## hexagonal SrAg5(10-10) deposited on orthorhombic CaTi2O4(001)
r2SCAN+rVV10 results
ideal work of separation: 1.37 J/m²
d_min (film–substrate): 2.56 angstrom
ΔΦ (film relative to the substrate): 1.45 eV

## PbFCl-type NdOCl(001) deposited on orthorhombic Ta3N5(001)
r2SCAN+rVV10 results
ideal work of separation: 0.399 J/m²
d_min (film–substrate): 2.74 angstrom
interface dipole: -0.612 eV